First-principles data

[r2SCAN+rVV10] ZrAt2 in P21/m: Bader partial charge averaged over Zr sites = 1.15 e, Bader partial charge averaged over At sites = -0.58 e
[optB88-vdW] C7H10O5 in P1, P = 1 GPa: calculated band gap E_g = 4.8 eV
[r2SCAN+rVV10 with HSE06 band edges] PbS(110) (Fm-3m)/InP(110) (F-43m) stack, coincidence cell 2: valence-band offset (PbS minus InP) = 0.312 eV, conduction-band offset (PbS minus InP) = -0.627 eV
[r2SCAN+rVV10] Ba3Sn2Bi3 in C2/m: ΔE_f = -0.8 eV per atom